cubic sodium molybdenum fluoride NaMoF6 (Fm-3m) by PBEsol → cell volume 581.2 Å³, number of atoms in the cell 32, volume per atom 18.16 Å³
monoclinic sodium lithium vanadium oxide NaLiV2O6 (C2/c) by r2SCAN → cell volume 500.0 Å³, number of formula units Z 4